Computed values

## Si2CGe in P3m1
r2SCAN results
formation energy from the elements: 0.3 eV atom⁻¹

## Ca4AsS2Cl in I4/mmm
r²SCAN+D3(BJ) results
formation energy from the elements: -2.3 eV atom⁻¹

## calcium phosphide (CaP<sub>5</sub>) in P2<sub>1</sub>/m
r2SCAN results
formation energy from the elements: -0.5 eV atom⁻¹

## CaPt<sub>2</sub>Zn<sub>2</sub> intermetallic in I4/mmm
r2SCAN results
formation energy from the elements: -0.8 eV atom⁻¹

## HfMnSi in Pnma
r2SCAN results
formation energy from the elements: -0.7 eV atom⁻¹

## AlTi4N3 in P63/mmc
PBEsol results
formation energy from the elements: -1.6 eV atom⁻¹

## Bi2Po2Te in Pnma
r²SCAN+rVV10 results
formation energy from the elements: -0.1 eV atom⁻¹

## lithium ruthenium hydride (Li<sub>2</sub>RuH<sub>6</sub>) in Immm
r2SCAN results
formation energy from the elements: -0.3 eV atom⁻¹

## tetragonal Fe<sub>2</sub>B in I4/mcm
r2SCAN results
formation energy from the elements: -0.2 eV atom⁻¹
measured: formation enthalpy -17 kcal/mol, or -0.246 eV/atom (298 K)

## Ca5P3 in C2/m
r²SCAN+rVV10 results
formation energy from the elements: -1.3 eV atom⁻¹

## AgGe<sub>2</sub>P<sub>3</sub> in Imm2
r²SCAN+rVV10 results
formation energy from the elements: 0.0 eV atom⁻¹

## HfTiMoCu intermetallic in P4mm
TM results
formation energy from the elements: -0.1 eV atom⁻¹

## CuSi<sub>17</sub>As<sub>3</sub> in Pm, treated as non-magnetic
r2SCAN results
formation energy from the elements: 0.0 eV atom⁻¹

## sodium copper iridium bromide (NaCuIrBr<sub>6</sub>) in P-31c
r²SCAN+rVV10 results
formation energy from the elements: -0.7 eV atom⁻¹

## radium gold arsenide (Ra<sub>2</sub>AuAs) in Fm-3m
r²SCAN+rVV10 results
formation energy from the elements: -1.0 eV atom⁻¹

## Mn3FeCo4 in P4/mmm
r2SCAN results
formation energy from the elements: -0.2 eV atom⁻¹

## silver nickel chloride (Ag<sub>6</sub>NiCl<sub>12</sub>) in R-3
r²SCAN+U+rVV10 results
formation energy from the elements: -0.6 eV atom⁻¹

## SrRh4Sb12 in Im-3
r2SCAN results
formation energy from the elements: -0.5 eV atom⁻¹

## Co<sub>3</sub>ZnGa<sub>3</sub> intermetallic in P2<sub>1</sub>/m
r2SCAN results
formation energy from the elements: -0.2 eV atom⁻¹

## HfGeSe<sub>3</sub> in R-3
r²SCAN+D4 results
formation energy from the elements: -0.9 eV atom⁻¹

## Ca5LaN4 in C2/m
r2SCAN results
formation energy from the elements: -1.0 eV atom⁻¹

## ZrTiSe<sub>2</sub>H<sub>2</sub>Br<sub>2</sub> in R3m, superlattice with a 2 + 2 repeat
r²SCAN+D3(BJ) results
formation energy from the elements: -1.2 eV atom⁻¹

## barium calcium manganese nitride (Ba<sub>3</sub>Ca<sub>3</sub>Mn<sub>2</sub>N<sub>8</sub>) in P2<sub>1</sub>2<sub>1</sub>2<sub>1</sub>
r2SCAN results
formation energy from the elements: -0.9 eV atom⁻¹

## LaHgPO in P4/nmm
LDA results
remark: doubtful: it includes the strain energy of another functional's geometry
formation energy from the elements: -1.8 eV atom⁻¹

## zirconium platinum silicide (ZrPtSi) in F-43m
PBEsol results
formation energy from the elements: -1.1 eV atom⁻¹

## lisiguangite (BiCuPtS<sub>3</sub>)
r2SCAN results
formation energy from the elements: -0.5 eV atom⁻¹

## lanthanum rhodium arsenide (LaRhAs) in I4<sub>1</sub>md
r2SCAN results
formation energy from the elements: -1.3 eV atom⁻¹

## barium magnesium copper phosphide (Ba<sub>3</sub>Mg<sub>2</sub>Cu<sub>2</sub>P<sub>4</sub>) in P-3m1
r2SCAN results
formation energy from the elements: -1.0 eV atom⁻¹

## Cs<sub>3</sub>SiF<sub>7</sub> in P4/mbm
r²SCAN+rVV10 results
formation energy from the elements: -3.4 eV atom⁻¹

## hafnium titanium chromium nitride (Hf<sub>2</sub>TiCrN<sub>4</sub>) in Pmm2
LDA results
remark: doubtful: it includes the strain energy of another functional's geometry
formation energy from the elements: -1.8 eV atom⁻¹

## MgHfZr<sub>4</sub> intermetallic in P2<sub>1</sub>/m
r2SCAN results
formation energy from the elements: 0.1 eV atom⁻¹

## C<sub>3</sub>H<sub>3</sub>KN<sub>10</sub>O<sub>2</sub> in P-1
r²SCAN+rVV10 results
formation energy from the elements: -0.1 eV atom⁻¹